{"formula": "lanthanum copper selenide (LaCuSe2)", "sg": "P21/c, no. 14", "xc": "r2SCAN+rVV10", "electron effective mass [m_e]": 0.32}